Computed values

Q: What does HSE06 give for spinel cadmium indium selenide [Fd3̄m]?
A: The net magnetization is 0.0 μ_B/atom.

Q: What does r2SCAN give for potassium metatitanate [Cmc2₁]?
A: The net magnetization is 0.0 μ_B/atom.

Task: estimate the PBEsol result for Nb₃W₃Al₂ [R32].
Answer: cell volume per atom 16 Å³/atom

Task: estimate the PET-OMat-S+D3(BJ) (machine-learned potential) result for an ultrathin sheet of Hf₂TiSnS₈ [Cm] (1 monolayer).
Answer: cleavage energy 0.4 J m⁻²

Task: estimate the PBEsol result for TiMoSi [I4₁md].
Answer: density ρ 6.026 g/cm³, mean NN distance 2.432 angstrom, length of lattice vector a 4.914 angstrom, unit-cell parameter c 7.847 angstrom and ⟨dNN⟩ (Si site, 6-fold coordination) 2.488 angstrom

Task: estimate the PET-OMAD-S (machine-learned potential) result for hexagonal niobium disilicide (remark: without LO-TO splitting).
Answer: top zone-centre optical mode 377 cm⁻¹

Task: estimate the PET-MAD-S 1.6 (machine-learned potential) result for ordered Sc₀.₅In₀.₅N [P4/mmm].
Answer: lowest q = 0 optical phonon frequency ν_opt (minus sign if imaginary) 169.3 cm⁻¹

Q: What does HSE06@PBE give for α-GeTe [R3m]?
A: The computed E_gap is 0.8 eV.
As measured, it has an optical gap of 0.5 eV.

Q: What does r2SCAN give for chalcopyrite copper gallium sulfide (temperature: 300)?
A: The lattice thermal conductivity along the most conductive direction at 300 K (BTE, r2SCAN) is 12.01 W/(m·K), the directionally averaged lattice thermal conductivity κl at 300 K for a monoisotopic composition (Peierls–Boltzmann equation, r2SCAN) is 11.10 W/(m·K), the Γ_4ph/Γ_total of heat-carrying phonons at 300 K (r2SCAN, BTE) is 13 % and the phonon MFP at 50% of cumulative κL at 300 K from the Boltzmann transport equation with r2SCAN is 215.7 nm.

Q: What does PBE give for cubic CaAuBi?
A: The net magnetization is 0.0 μ_B/atom.

Task: estimate the PBE result for TlDy₂SCl₅ [C2/c].
Answer: density ρ 4.90 g/cm³ and energy relative to competing phases 26 meV per atom

Q: What does PBEsol give for SrZnAl3 [I4mm]?
A: The logarithmic average phonon frequency ω_log is 20.2 meV and the electron–phonon coupling constant times mean square phonon energy is 160 meV².

Q: What does MACE-MPA-0 (machine-learned potential) give for YInAlGaO₆ [R3]?
A: The formation energy is -2.6 eV atom⁻¹.

Q: What does GLLB-SC give for cadmium germanium phosphide chalcopyrite?
A: The computed GLLB-SC direct–fundamental gap difference is 0.00 eV.

Task: estimate the PBEsol result for ZrO2: monoclinic ZrO2 with 3 C and 1 H added, and 2 O removed, in charge state +1, structure 879401.
Answer: energy relative to the initial configuration -0.01 eV

Task: estimate the r2SCAN result for ScTiVH₇ [Cmcm].
Answer: formation energy -0.4 eV atom⁻¹

Task: estimate the r2SCAN+rVV10 result for Na₃VO₂F₄ [P1].
Answer: density ρ 3.08 g/cm³, energy relative to competing phases 2 meV per atom and E_coh per atom 4.66 eV atom⁻¹

Task: estimate the r2SCAN result for BaYbCdSb₂ [Cmc2₁].
Answer: K0 39 GPa

Q: What does PBE give for gadolinium vanadate [I4₁/amd]?
A: The largest atom-resolved magnetic moment is 6.83 μB, the magnetization is 0.00 T and the energy gain of the FM state over the most stable alternative spin configuration is -2 meV per magnetic atom.

Q: What does r2SCAN give for Li₂ZnO₂ [R3̄m]?
A: The modulus of rigidity (G) is 16 GPa and the Young's modulus is 43 GPa.

Task: estimate the r2SCAN+rVV10 result for KTlTe₃ [Imm2].
Answer: net magnetization 0.0 μ_B/atom

Task: estimate the r2SCAN result for ScMgAg [P4/mmm].
Answer: formation energy -0.2 eV atom⁻¹

Q: What does PBEsol give for Na₃Pb₂Cl₇ [Cm]?
A: The net magnetization is 0.0 μ_B/atom.

Q: What does r2SCAN give for LiN₂ [P6₃/mmc]?
A: The density ρ is 2.00 g/cm³ and the DOS at the Fermi level is 0.371 per eV per atom.